According to r2SCAN, Fe13Ge3 (space group No. 221) has a calculated VBM–CBM gap of 0.00 eV.
At the HISS level, Bi2O2S (space group No. 58) shows a calculated VBM–CBM gap of 1.99 eV.
According to HSE06+D3, Ge6Sb3As (space group No. 6) has a calculated VBM–CBM gap of 0.63 eV.
At the r2SCAN+rVV10 level, ScHf(CN2)2N (space group P21/m) shows a calculated VBM–CBM gap of 2.61 eV.
According to HSE06, HgZr2I4 (space group No. 12) has a calculated VBM–CBM gap of 0.71 eV.
According to HSE06, ScRhO3 (space group P21/c) has a calculated VBM–CBM gap of 2.97 eV.
According to HSE06, Fr4AmO4 (space group No. 12) has a calculated VBM–CBM gap of 1.71 eV.
According to r2SCAN+rVV10, Na6GeBr8 (space group No. 225) has a calculated VBM–CBM gap of 3.60 eV.
According to HSE06, InGaSeS (space group P-3m1) has a calculated VBM–CBM gap of 1.56 eV.
According to HSE06, Ni5Zn3GaAs (space group No. 99) has a calculated VBM–CBM gap of 0.00 eV.
At the rev-vdW-DF2 level, HfSnS4 (space group No. 12) (ε_biax = +3% in the (100) plane, all other strains zero) shows a calculated VBM–CBM gap of 0.00 eV.
At the r2SCAN+U level, Na2FeRuO6 (space group No. 14) shows a calculated VBM–CBM gap of 0.00 eV.